Simulation summary

monoclinic Zn₃Ga₂Se₆O₁₈ in P2₁/c; r2SCAN meta-GGA; avg. Bader vol. (Zn) 10.1 Å³; avg. Bader vol. (Ga) 7.1 Å³; avg. Bader vol. (Se) 15.2 Å³; avg. Bader vol. (O) 14.1 Å³